Computed values

Crystal; Space group; Method; Magnetic moment [Bohr magnetons per atom]
Na2GeOS2; Cmc21; DFT-r2SCAN; 0.00
Ni3Si3Se2S; Pmn21; DFT-PBE; 0.00